Compound, Space group, Theory, Result
ScNbO4, #65, r²SCAN, cell volume V 145.2 Å³; number of formula units Z 2; volume per atom 12.10 Å³
C10H12N2O8S2, #2, r2SCAN+rVV10, unit-cell volume 341.5 Å³; number of formula units Z 1; volume per atom 10.04 Å³
In2GaN3, #156, HSE06, unit-cell volume (Z = 2) 169.4 Å³
Be2Hg3SSe4, R3m, MACE-MPA-0 (machine-learned potential), "cell volume (hexagonal axes, 30 atoms) 725.5 Å³"
Ga2Al5P7, R3m, r²SCAN, "cell volume (hexagonal axes, 42 atoms) 857.7 Å³"
C14H22O8P2S2, P-1, r2SCAN+rVV10, unit cell volume (48 atoms) 457.0 Å³
AlB3P4, P-43m, SevenNet-l3i5 (machine-learned potential), unit cell volume 103.5 Å³; number of formula units Z 1
Nb6PtAl, #200, PBEsol, volume of the conventional unit cell 135.1 Å³; number of atoms in the cell 8